1. TaCd2ScO6 (P4/mmm): MACE-MPA-0 (machine-learned potential) ΔHf -2.3 eV per atom
2. MnCa5O6 (C2/m): r2SCAN+U shear modulus G 77.7 GPa, elastic modulus 192 GPa, ν 0.24, crystal density 3.66 g/cm^3, B 122 GPa, elastic anisotropy (universal index) 0.00
3. GaVO4 (gallium orthovanadate) (I-4): r2SCAN meta-GGA r2SCAN band gap without spin-orbit coupling 3.78 eV
4. BaSi7N10 (Pc), C_N center, site 2a at 0.46 0.46 0.15: r2SCAN with HSE06 band edges (remark: further charges may be stable) ZPL energy for electron capture by the 0 charge state 3.21 eV, E_rel (e⁻ capture at q = 0) 0.87 eV, mean phonon energy Eph for capture of an electron by the 0 charge state 95 meV, lower bound on the Huang–Rhys factor S for electron capture in charge state 0 9.2, classical electron capture barrier for charge state 0 1.55 eV, photoluminescence peak energy for radiative recombination of a conduction-band electron with the defect in charge state 0 2.33 eV
5. monoclinic HfO2 (P21/c), In on Hf's site next to interstitial Cu: PBE0 (remark: the host may rearrange around In_Hf–Cu_i(-2)) (0/-2) thermodynamic transition level above the valence band edge 5.40 eV
6. 6H-SiC (P63mc), +1% biaxial strain in the (11-20) plane: r2SCAN meta-GGA lattice strain Δd/d0 of the (11-20) planes -0.287 %
7. marcasite-type FeSe2 (Pnnm), Se vacancy: r2SCAN with HSE06 band edges (+1/0) thermodynamic transition level above the valence band edge 0.71 eV, donor ionization energy (+1/0) 0.88 eV, acceptor ionization energy (0/-1) 0.72 eV, (0/-1) thermodynamic transition level below the conduction band edge 0.87 eV, (-1/-2) thermodynamic transition level above the valence band edge 0.90 eV, (-1/-2) thermodynamic transition level below the conduction band edge 0.69 eV
8. MgGe4Se5 (C2/m): r2SCAN meta-GGA mh* (harmonic average over directions) 0.090 mₑ
9. SnInAgSe4 (I-4): r2SCAN+rVV10 mean Bader atomic volume of silver 23.4 Å³, mean Bader atomic volume of indium 21.0 Å³, mean Bader atomic volume of tin 21.3 Å³, mean Bader atomic volume of selenium 32.2 Å³
10. Ta2Si (ditantalum silicide) (I4/mcm), at 600 K: r2SCAN meta-GGA median MFP of heat-carrying phonons 50 nm, median velocity of the phonons responsible for heat conduction 2.2 km s⁻¹, κ-weighted median phonon relaxation time 27 ps
11. Zn2PdRh (P4/mmm): r2SCAN meta-GGA ħω_p (intraband, unscreened) 5.57 eV, minimum unscreened plasma energy over polarizations 5.32 eV, lowest bulk plasmon energy 18.41 eV, negative of the ratio of the real to the imaginary part of the permittivity at 633 nm 0.23, total solar absorptance of an opaque surface 41 %, visible transmittance T_vis at a film thickness of 10 nm 27 %
12. WAlB (Cmcm), (010) surface, ending in Al over W: r2SCAN meta-GGA Al surface-atom displacement along the outward normal, referenced to the slab center 0.02 Å